First-principles data

[DFT-PBEsol] rhombohedral scandium gallium oxide ScGaO₃ (R-3, rhombohedral): unit cell volume (hexagonal axes, 30 atoms) = 323.1 Å³
[optB86b-vdW] trigonal sodium tin telluride NaSnTe (P-3m1, trigonal): unit cell volume (Z = 2) = 225.8 Å³, volume per atom = 37.63 Å³
[DFT-r2SCAN] tetragonal AgBS₂ (I-42d, tetragonal): unit cell volume = 258.2 Å³, number of atoms in the cell = 16
[r2SCAN+rVV10] Tl4ZnCl6 (Cc): unit cell volume (Z = 4) = 1258 Å³